Computed values

AlGaSr₂Te₅ (space group #36); r2SCAN+rVV10; electron effective mass along [100]: 0.14 mₑ; electron effective mass me* along the c direction: 0.50 mₑ; b-axis electron effective mass: 2.2 mₑ
CdCu₂SiTeSe₃ (space group #8); r2SCAN; shear modulus: 25.2 GPa; elastic modulus (E): 66.8 GPa; Poisson ratio: 0.32; crystallographic density Dx: 5.53 g/cm3; hydrostatic bulk modulus: 62.8 GPa; elastic anisotropy index Aᵁ: 0.86